First-principles data

rhombohedral DyOF, H at an interstitial site, Δμ at the growth limit of lowest defect ΔHf by r²SCAN with HSE06 band edges => formation energy (charge +1, Fermi level at VBM) -1.74 eV, formation energy (charge -1, Fermi level at VBM) 5.89 eV
ThOSe [P4/nmm], N-for-Se substitution, Δμ at the growth limit of lowest defect ΔHf by r²SCAN with HSE06 band edges => formation energy (charge +3, Fermi level at VBM) 2.87 eV, formation energy (charge +1, Fermi level at VBM) 2.86 eV, formation energy (charge 0, Fermi level at VBM) 3.14 eV, formation energy (charge -1, Fermi level at VBM) 3.56 eV
Bi10Mo3O24 (bismuth molybdenum oxide) [C2], vacancy on the O sublattice, Wyckoff position 4c at (0.11, 0.76, 0.42), growth conditions giving the defect its lowest formation energy by r²SCAN with HSE06 band edges (remark: further charges may be stable) => formation energy (charge +2, Fermi level at VBM) -3.82 eV, formation energy (charge +1, Fermi level at VBM) -1.05 eV, formation energy (charge 0, Fermi level at VBM) 1.85 eV, formation energy (charge -1, Fermi level at VBM) 5.02 eV
zircon-type TbPO4, Ca-for-Tb substitution, Δμ at the growth limit of lowest defect ΔHf by r²SCAN with HSE06 band edges (remark: further charges may be stable) => formation energy (charge 0, Fermi level at VBM) 1.63 eV, formation energy (charge -1, Fermi level at VBM) 2.84 eV
Bi2(SeO3)3 [P21/c], N-for-O substitution, 4e (0.49, 0.03, 0.3), under optimal growth conditions for forming this defect by r²SCAN with HSE06 band edges => formation energy (charge +1, Fermi level at VBM) 3.27 eV, formation energy (charge 0, Fermi level at VBM) 4.00 eV, formation energy (charge -1, Fermi level at VBM) 5.54 eV
CsYCdSe3 (cesium yttrium cadmium selenide) [Cmcm], Ba-for-Cs substitution, Δμ at the growth limit of lowest defect ΔHf by r²SCAN+rVV10 with HSE06 band edges (remark: further charges may be stable) => formation energy (charge +1, Fermi level at VBM) -0.77 eV, formation energy (charge -1, Fermi level at VBM) 4.73 eV
scheelite SrWO4 [I41/a], interstitial O, Δμ at the growth limit of lowest defect ΔHf by r²SCAN with HSE06 band edges => formation energy (charge +2, Fermi level at VBM) 1.34 eV, formation energy (charge +1, Fermi level at VBM) 1.39 eV, formation energy (charge 0, Fermi level at VBM) 2.46 eV, formation energy (charge -1, Fermi level at VBM) 5.46 eV, formation energy (charge -2, Fermi level at VBM) 8.82 eV
pyrite-type CdS2, vacancy on the Cd sublattice, Δμ at the growth limit of lowest defect ΔHf by r²SCAN with HSE06 band edges (remark: further charges may be stable) => formation energy (charge -2, Fermi level at VBM) 1.91 eV
Li3SbO4 [P2/c], vacancy on the O sublattice, 4g position, fractional coordinates 0.26, 0.14, 0.02, growth environment where the defect forms most readily by r²SCAN with HSE06 band edges (remark: further charges may be stable) => formation energy (charge +2, Fermi level at VBM) -3.78 eV, formation energy (charge +1, Fermi level at VBM) -1.48 eV, formation energy (charge 0, Fermi level at VBM) 0.94 eV
LiSi2N3 [Cmc21], antisite Si on the Li sublattice, Δμ at the growth limit of lowest defect ΔHf by r²SCAN with HSE06 band edges => formation energy (charge +3, Fermi level at VBM) -4.00 eV, formation energy (charge +2, Fermi level at VBM) -1.29 eV, formation energy (charge +1, Fermi level at VBM) 1.54 eV, formation energy (charge 0, Fermi level at VBM) 5.37 eV, formation energy (charge -1, Fermi level at VBM) 9.86 eV, formation energy (charge -2, Fermi level at VBM) 14.41 eV
CuAlBr4 (copper aluminum bromide) [P-42c], interstitial Cu, host decomposition products as atomic reservoirs by r²SCAN+rVV10 with HSE06 band edges => formation energy (charge +1, Fermi level at VBM) -0.24 eV, formation energy (charge 0, Fermi level at VBM) 2.56 eV, formation energy (charge -1, Fermi level at VBM) 5.05 eV
Cd2BeO3 (cadmium beryllium oxide) [Cmc21], H at an interstitial site, Δμ at the growth limit of lowest defect ΔHf by r²SCAN with HSE06 band edges => formation energy (charge +1, Fermi level at VBM) -1.15 eV, formation energy (charge 0, Fermi level at VBM) 0.97 eV
RbBiCr4O14 (rubidium bismuth chromium oxide) [P21/c], interstitial Bi, host decomposition products as atomic reservoirs by r²SCAN with HSE06 band edges (remark: further charges may be stable) => formation energy (charge +2, Fermi level at VBM) -0.85 eV, formation energy (charge +1, Fermi level at VBM) 1.04 eV, formation energy (charge 0, Fermi level at VBM) 3.71 eV
BaCl2·H2O [Pnma], antisite Cl on the O sublattice, Δμ at the growth limit of lowest defect ΔHf by r²SCAN with HSE06 band edges => formation energy (charge +1, Fermi level at VBM) -0.11 eV, formation energy (charge -1, Fermi level at VBM) 5.38 eV
TiSn7O16 (titanium tin oxide) [Immm], vacancy on the Ti sublattice, Δμ at the growth limit of lowest defect ΔHf by r²SCAN with HSE06 band edges => formation energy (charge +3, Fermi level at VBM) 6.83 eV, formation energy (charge +1, Fermi level at VBM) 7.27 eV, formation energy (charge 0, Fermi level at VBM) 8.59 eV, formation energy (charge -1, Fermi level at VBM) 10.48 eV, formation energy (charge -3, Fermi level at VBM) 14.17 eV
YVO4 [I41/amd], interstitial V, in the growth that favours it most by r²SCAN with HSE06 band edges (remark: further charges may be stable) => formation energy (charge +5, Fermi level at VBM) -8.34 eV, formation energy (charge +4, Fermi level at VBM) -8.16 eV, formation energy (charge +3, Fermi level at VBM) -7.20 eV, formation energy (charge +2, Fermi level at VBM) -5.10 eV, formation energy (charge +1, Fermi level at VBM) -1.74 eV